At the r2SCAN+U level, Tl2CoGeO6 in R3 shows a Néel temperature T<sub>N</sub> of 4.0 K, a mean-field transition temperature T<sub>MF</sub> of 9.5 K, a Weiss temperature θ<sub>W</sub> of -27 K, a bandwidth of the spin-wave dispersion of 3.1 meV and a fastest spin-wave speed of 1.8 km/s.

At the r²SCAN level, ScCoSb in F-43m shows a Néel temperature T<sub>N</sub> of 77 K and a mean-field transition temperature T<sub>MF</sub> of 111 K.